DFT results

| formula | space group | functional | result |
|---|---|---|---|
| TlSrMnBr5 | C2/c | r2SCAN+U+rVV10 | maximum sphere-projected spin moment 4.43 Bohr magnetons |
| Sc₃MnC₃ | Cmcm, orthorhombic | r2SCAN | maximum sphere-projected spin moment 1.08 Bohr magnetons |
| U₂Co₃Ge | P6₃/mmc, hexagonal | r2SCAN | maximum sphere-projected spin moment 1.01 Bohr magnetons; stabilization energy of the best altermagnetic state over the best competing magnetic state -8.0 meV per magnetic atom |
| quadruple perovskite CeCu₃Fe₄O₁₂ | - | r2SCAN+U | maximum sphere-projected spin moment 3.89 Bohr magnetons |
| CuNiF₄ | Pc, monoclinic | r2SCAN+U | maximum sphere-projected spin moment 1.75 Bohr magnetons; average spin splitting in the highest 1 eV of occupied states 0.029 eV; splitting between spin-up and spin-down bands averaged over the bottom 1 eV of empty states 0.029 eV; stabilization energy of the best altermagnetic state over the best competing magnetic state 2.1 meV per magnetic atom |
| CrTaSe4 | P2/m | r2SCAN+rVV10 | maximum sphere-projected spin moment 2.78 Bohr magnetons |
| Sr₂TiMoO₆ | P2₁/c, monoclinic | r2SCAN+U | maximum sphere-projected spin moment 1.05 Bohr magnetons; stabilization energy of the best altermagnetic state over the best competing magnetic state -45 meV per magnetic atom |
| NbV₃O₈ | Cm, monoclinic | r2SCAN+U | maximum sphere-projected spin moment 1.38 Bohr magnetons |
| YCo₂RhB | P4/mmm, tetragonal | r2SCAN | maximum sphere-projected spin moment 1.22 Bohr magnetons; stabilization energy of the best altermagnetic state over the best competing magnetic state -103 meV per magnetic atom |